DFT results

When Ni2MnTi3P6O24 (space group R3, no. 146) is calculated with r2SCAN+U, the conventional cell volume (hexagonal axes, 108 atoms) is 1304 Å³. When Pd2MgCu3 (space group P4/mmm) is calculated with PET-OMAD-S (machine-learned potential), the conventional cell volume (6 atoms) is 80.97 Å³.